Computed values

DFT-r2SCAN run on Mn₄Fe₃Ga₂ (P1̄) finished: Mn 3d projected DOS at the Fermi level (states/eV per Mn atom) = 0.42, Fe 3d projected DOS at the Fermi level (states/eV per Fe atom) = 0.57, Ga 4s projected DOS at the Fermi level (states/eV per Ga atom) = 0.035, Ga 4p projected DOS at the Fermi level (states/eV per Ga atom) = 0.29
DFT-r2SCAN run on Zr₄TiGa₃ (Pmm2) finished: Zr 4d projected DOS at the Fermi level (states/eV per Zr atom) = 1.07, Ti 3d projected DOS at the Fermi level (states/eV per Ti atom) = 1.02, Ga 4s projected DOS at the Fermi level (states/eV per Ga atom) = 0.008, Ga 4p projected DOS at the Fermi level (states/eV per Ga atom) = 0.23
DFT-r2SCAN run on LaFe₉Ge₄ (I4/mcm) finished: La 5d projected DOS at the Fermi level (states/eV per La atom) = 0.61, La 4f projected DOS at the Fermi level (states/eV per La atom) = 0.11, Fe 3d projected DOS at the Fermi level (states/eV per Fe atom) = 0.66, Ge 4s projected DOS at the Fermi level (states/eV per Ge atom) = 0.027, Ge 4p projected DOS at the Fermi level (states/eV per Ge atom) = 0.29
DFT-r2SCAN run on W₃Ge (Pm3̄n) finished: W 5d projected DOS at the Fermi level (states/eV per W atom) = 0.48, Ge 4s projected DOS at the Fermi level (states/eV per Ge atom) = 0.011, Ge 4p projected DOS at the Fermi level (states/eV per Ge atom) = 0.085